compound, space group, theory, states at the Fermi level [per eV per atom]
AgCoZr2, P4/mmm, DFT (r2SCAN), 0.75
Ge2Sb2Te5, Cm, r2SCAN+rVV10, 0.029
IrPd2Pt3, C2/m, DFT (r2SCAN), 1.57
Ag3Co4O12Sr, Im-3, r2SCAN+U, 0.12
Co3Si5Zr2, Ibam, DFT (r2SCAN), 0.27
AlAu6Ba2Bi, R-3m, DFT (r2SCAN), 0.34
LaY2Sn7, Cmmm, DFT (r2SCAN), 0.38
AlCCrV, R3m, DFT (r2SCAN), 0.55
Au2SbSn, P4/mmm, DFT (r2SCAN), 0.44
Ag2Hf3, I4/mmm, DFT (r2SCAN), 0.90
Ag2Ba3Sn7, Cmmm, DFT (r2SCAN), 0.43
IrLaNi2, R-3m, DFT (r2SCAN), 0.34
FeGeHf, I4/mmm, DFT (r2SCAN), 0.48
CaEu3V4O12, Pm, r2SCAN+U, 0.64
GaInPd2Sc4, R-3m, DFT (r2SCAN), 0.63
B6BaIr12, R-3m, DFT (r2SCAN), 0.69
Nb2TaW3, P4/mmm, DFT (r2SCAN), 0.66
Cu4Ga3La2Rh, P-4m2, DFT (r2SCAN), 0.59
Ag5Si2Te7, C2, r2SCAN+rVV10, 0.45
NiO12Sb3Sr4, Im-3m, r2SCAN+U, 0.11
Mg2SrZn3, Cmcm, DFT (r2SCAN), 0.41
Zr2NiC, Cmcm, DFT (r2SCAN), 0.44
MoGaAl4, Cmc21, DFT (r2SCAN), 0.28
NbSSe, P-3m1, r2SCAN+rVV10, 0.39
Ga3Mg2Zn, Fmmm, DFT (r2SCAN), 0.29
MgPdSr, Pnma, DFT (r2SCAN), 0.40
B2CRh2U, I4/mmm, DFT (r2SCAN), 0.27